Calculated properties

La3InO (P4/mmm) by vdW-DF-cx -> volume of the unit cell 126.9 Å³, number of formula units Z 1
MnP-type RhGe by HSE06+D3 -> volume of the unit cell 113.9 Å³, number of atoms in the cell 8
C1 Cd1 S1 Si1 (#156) by PBEsol -> volume of the unit cell 61.64 Å³, number of atoms in the cell 4
Al2 Bi1 Rh2 (#51) by r2SCAN+rVV10 -> volume of the unit cell 1363 Å³, number of formula units Z 16
Bi1 Mg2 N1 (#74) by r2SCAN+rVV10 -> volume of the unit cell 290.6 Å³, number of formula units Z 4
HfNbF6 (I4/mmm) by MACE-MPA-0 (machine-learned potential) -> volume of the unit cell (16 atoms) 307.9 Å³
CaBeB (P-6m2) by PBE -> volume of the unit cell 44.46 Å³, number of formula units Z 1
Ca3 Mo1 N4 (#62) by r2SCAN -> volume of the unit cell (Z = 4) 459.8 Å³